Calculated properties

Formula	Symmetry	Theory	Remark	Result
BCo2FO3	R-3c	GGA-PBEsol	not the ground state	magnetic moment 6.00 μB per formula unit
GaOPZn	Pna21	r2SCAN+rVV10	-	magnetic moment per formula unit 0.00 μB
CrGe2SSe2	Immm	WC	another spin order may be lower	total magnetic moment 4.00 μB/formula unit
Fe2GeSi	P-6m2	WC	another spin order may be lower	magnetic moment per formula unit 2.36 μB
PdSeSr2	R-3m	r2SCANh	-	magnetic moment 0.00 μB per formula unit
NaTlF4	I41/amd	r2SCAN meta-GGA	-	net magnetic moment 0.00 μB/formula unit
Co9PdPt2	P4/mmm	GGA-PBE	another spin order may be lower	magnetic moment per formula unit 16.47 μB
H5Na3Ni	I4mm	r2SCAN meta-GGA	-	total magnetic moment 0.00 μB per formula unit
BiIn3Te6	P-1	r2SCAN meta-GGA	-	net magnetic moment 0.00 μB per formula unit
TaC (tantalum carbide)	P63/mmc	r2SCAN meta-GGA	-	magnetic moment per formula unit 0.00 μB
Co6MgScTi4	I4/mmm	optB88-vdW	another spin order may be lower	total magnetic moment 2.33 μB per formula unit
double perovskite Ba2MoNiO6	-	revPBE	not the ground state	net magnetic moment 2.0 μB/formula unit
MoSe2 (molybdenum diselenide)	R3m	HSE06+D3	-	magnetic moment 0.00 μB per formula unit
O12RuSr4V3	Im-3m	PBE+U	another spin order may be lower	net magnetic moment 1.0 μB/formula unit
K4LiNb3O10	P63mc	r2SCAN meta-GGA	-	magnetic moment 0.00 μB per formula unit
CuGaMnS3	P1	HSE06 hybrid DFT	another spin order may be lower	magnetic moment per formula unit 5.00 μB
HfO6Ra2Ti	Fm-3m	r2SCAN meta-GGA	-	magnetic moment 0.00 μB per formula unit
AuHf2	I4/mmm	r2SCAN meta-GGA	-	magnetic moment 0.00 μB/formula unit
H2NbP2Ti2	R-3m	r2SCAN meta-GGA	the magnetic order is undecided	net magnetic moment 0.58 μB per formula unit
NaSrBr3	R-3	r2SCAN meta-GGA	-	magnetic moment 0.00 μB per formula unit
CuO4Pt3	Cmmm	r2SCAN+rVV10	the magnetic order is undecided	magnetic moment 0.53 μB/formula unit
WGeAs	C2/m	GGA-PBEsol	-	total magnetic moment per formula unit 0.00 μB
HfIrRuSc	F-43m	r2SCAN meta-GGA	-	net moment 0.00 μB/formula unit
ClI7Sc3	Cm	r2SCAN+rVV10	-	magnetic moment 1.00 μB per formula unit
Co4Fe2Ni3Pd	P1	r2SCAN meta-GGA	another spin order may be lower	magnetic moment 15.34 μB/formula unit
Ca12Y18ZnGe18	R-3m	r2SCAN meta-GGA	the magnetic order is undecided	magnetic moment 3.72 μB per formula unit
Rb3TbCl6	R3	r2SCAN meta-GGA	4f moments left out	magnetic moment 0.00 μB/formula unit
IrRhY2	P4/mmm	r2SCAN meta-GGA	-	magnetic moment 0.15 μB per formula unit
α-cadmium diphosphide	-	HSEsol	-	total magnetic moment 0.00 μB/formula unit
CoRh	P4/mmm	WC	-	total magnetic moment 2.07 μB per formula unit
O12PbTa2TiY2	P21	r2SCAN meta-GGA	-	magnetic moment 0.00 μB/formula unit
Zn(NO3)2 (zinc nitrate)	Pa-3	r2SCAN meta-GGA	-	total spin moment 0.00 μB/formula unit